According to HSE06 with spin–orbit coupling, SnBeAsP (I2$_{1}$2$_{1}$2$_{1}$) has a undoped Seebeck coefficient with scattering by density of states (900 K) of 297 μV/K.
According to r2SCAN with spin–orbit coupling, PdGa (P213) (remark: The undoped crystal's own electrons and holes change the coefficient by 10 μV/K or more up to 10²¹ per cm³ at 300 K, up to 10²¹ at 600 K and up to 10²¹ at 900 K, and the second set's often at heavier doping and lower temperature too. Those values hang on the overlap, and on giving electrons and holes the same relaxation time. HSE06 gives these bands no gap) has a undoped Seebeck coefficient with scattering by density of states (300 K) of -10 μV/K, a undoped Seebeck coefficient with scattering by density of states (600 K) of -16 μV/K and a undoped Seebeck coefficient with scattering by density of states (900 K) of -22 μV/K.
At the r2SCAN with spin–orbit coupling level, BaP$_{10}$ (Cmc2$_{1}$) shows a undoped Seebeck coefficient with scattering by density of states (900 K) of 218 μV/K.
According to r2SCAN with spin–orbit coupling, zincblende gallium phosphide (F$\bar{4}$3m) has a undoped Seebeck coefficient with scattering by density of states (900 K) of -31 μV/K.